## W2CSi (space group Imm2, orthorhombic)
vdW-DF2 results
volume: 13.8 Å3/atom

## barium zirconium arsenide (Ba3ZrAs3) (space group Cmce, orthorhombic)
r²SCAN+rVV10 results
volume: 34.2 Å3/atom

## titanium molybdenum nitride (Ti7MoN8) (space group Fm-3m, cubic)
DFT (PBEsol) results
volume: 9.3 Å3/atom

## Cu4Te5O12Cl4 (space group P4/n, tetragonal)
r²SCAN+U results
volume: 16.6 Å3/atom

## VW2Cr3 (space group P4/mmm)
r2SCAN meta-GGA results
volume: 13.3 Å3/atom

## Nb-Ru-Ag compound Nb4Ru5Ag (space group C2/m, monoclinic)
HSE06 hybrid DFT results
volume: 15.6 Å3/atom

## Al2Zr2O7 (space group Fd-3m)
MACE-MPA-0 (machine-learned potential) results
volume: 11.4 Å3/atom

## W-Co compound W7Co6 (space group R-3m, rhombohedral)
r2SCAN meta-GGA results
volume: 13.0 Å3/atom